DFT results

DFT (r2SCAN) run on cubic Cr5 Ga1 Se8 (F-43m) finished: S_vib(50 K) = 41 J/(mol K), S_vib(100 K) = 143 J/(mol K), S_vib(200 K) = 325 J/(mol K), S_vib(298 K) = 452 J/(mol K), S_vib(600 K) = 687 J/(mol K), S_vib(1000 K) = 864 J/(mol K)
DFT (r2SCAN) run on monoclinic Cs2 O8 Pt3 (C2/m) finished: S_vib(50 K) = 46 J/(mol K), S_vib(100 K) = 109 J/(mol K), S_vib(200 K) = 218 J/(mol K), S_vib(298 K) = 309 J/(mol K), S_vib(600 K) = 506 J/(mol K), S_vib(1000 K) = 663 J/(mol K)